{"formula": "KAgZnS2", "sg": "P2/c", "xc": "SevenNet-l3i5 (machine-learned potential)", "wavenumber of the lowest-lying optical phonon at the Brillouin zone centre (negative if imaginary) [1/cm]": 21.15}
{"formula": "FeCr2S4", "sg": "C2/m", "case": "P = 6 GPa", "xc": "PBEsol", "wavenumber of the lowest-lying optical phonon at the Brillouin zone centre (negative if imaginary) [1/cm]": 161.8}
{"formula": "HgF2", "sg": "Pnma", "case": "+2% strain applied along the [100] axis", "xc": "r2SCAN", "wavenumber of the lowest-lying optical phonon at the Brillouin zone centre (negative if imaginary) [1/cm]": 38.53}
{"formula": "AgSn", "sg": "P21/m", "xc": "PBEsol", "wavenumber of the lowest-lying optical phonon at the Brillouin zone centre (negative if imaginary) [1/cm]": 47.97}
{"formula": "Ni2CuAl2", "sg": "P3m1", "xc": "HSE06", "wavenumber of the lowest-lying optical phonon at the Brillouin zone centre (negative if imaginary) [1/cm]": 143.2}
{"formula": "δ-Pd2Al3", "case": "P = 4.5 GPa", "xc": "HSE06", "wavenumber of the lowest-lying optical phonon at the Brillouin zone centre (negative if imaginary) [1/cm]": 157.7}
{"formula": "TiPdSi", "sg": "P-62m", "xc": "HSEsol", "wavenumber of the lowest-lying optical phonon at the Brillouin zone centre (negative if imaginary) [1/cm]": 96.00}
{"formula": "TiPtNiZn", "sg": "I-4m2", "case": "-1.5% strain applied along the [100] axis", "xc": "PBEsol", "wavenumber of the lowest-lying optical phonon at the Brillouin zone centre (negative if imaginary) [1/cm]": 143.7}